Simulation summary

compound & space group & system & method & coherence length without defects in r2SCAN, with any correction for spin-orbit coupling [nm] & spread of the superconducting gap over the Fermi surface in r2SCAN, with any correction for spin-orbit coupling [%] & product of λ and the phonons' mean square energy in r2SCAN, with any correction for spin-orbit coupling [meV²] \\
\hline
KPtSi$_2$P & I4mm, No. 107 & spin-orbit: if heavy & Eliashberg theory (on r2SCAN's linear response, with PBEsol's spin-orbit correction) & 50 & 30 & 423 \\